{"compound": "BaAgSF", "space_group": "#129", "method": "LDA", "calculated smallest direct gap [eV]": 1.415}
{"compound": "RhTeCl", "space_group": "#194", "method": "r²SCAN+rVV10", "atomic volume [A^3/atom]": 24.6}
{"compound": "ZnSnCl6", "space_group": "P312", "method": "TASK", "calculated bandgap energy [eV]": 2.53}
{"compound": "NaCrH4", "space_group": "#8", "method": "r2SCAN", "maximum local moment m_max [Bohr magnetons]": 2.11, "magnetization [T]": 0.00, "FM stabilisation energy against the most favourable competing order [meV per magnetic atom]": -118.4}
{"compound": "rock-salt lead monoselenide", "space_group": "#225", "system": "external pressure of 6 GPa", "method": "PBE", "polycrystalline longitudinal sound velocity [km s⁻¹]": 3.624, "isotropic aggregate VS [km s⁻¹]": 1.930, "Debye characteristic temperature from elastic data [K]": 213.8, "experimental value": "PbSe (Fm-3m) at ambient pressure: longitudinal speed of sound 3200 m/s, or 3.2 km/s (300 K, ultrasonic pulse-echo); PbSe (NaCl type, Fm-3m) at ambient pressure: transverse speed of sound 1760 m/s; PbSe (cubic, Fm-3m) at ambient pressure: Debye temperature 138 K (single crystal)"}
{"compound": "K2Fe5O10", "space_group": "R3", "method": "r²SCAN+U", "crystal density [g/cm³]": 4.39, "formation energy with respect to competing phases [meV per atom]": 161, "DOS at the Fermi level [per eV per atom]": 0.14}
{"compound": "CaNbO3", "space_group": "P-1", "method": "HSE06", "calculated bandgap energy [eV]": 1.89}
{"compound": "CsTl4I5", "space_group": "P4/mmm", "method": "rev-vdW-DF2", "formation energy [eV/atom]": -0.82}
{"compound": "SrCdI4", "space_group": "#12", "method": "HSE06", "calculated smallest valence-to-conduction band separation at the same k-point [eV]": 3.24}
{"compound": "Ca2Pd2Ag", "space_group": "Immm", "method": "PET-OMAD-S (machine-learned potential)", "bulk modulus B0 [GPa]": 70}
{"compound": "KCoS2", "space_group": "#15", "method": "r²SCAN+rVV10", "atomic volume [A^3/atom]": 23.0}
{"compound": "indium monophosphide", "system": "under biaxial strain of +1.5% in the (111) plane, other dimensions fixed", "method": "PBEsol", "strain-induced change in total energy [meV per atom]": 5.204, "average in-plane stress (tensile positive) [GPa]": 2.245}